Calculated properties

We ran r2SCAN+rVV10 shifted to the HSE06 gap on In₂HfI₂Cl₄ [#12] and found that its onset of direct absorption at 1 per μm is 3.35 eV, its calculated onset above band gap is 0.48 eV, its onset of direct absorption at 10 per μm is 3.53 eV, its direct absorption at 589 nm is 0.00 per μm and its efficiency of an ideal solar cell 0.5 μm thick by direct absorption is 1.6 %.
When Ga3B2As5 [Imm2] is calculated with PET-OMat-S+D3(BJ) (machine-learned potential) (remark: without LO-TO splitting), the highest zone-center phonon frequency is 604 cm-1.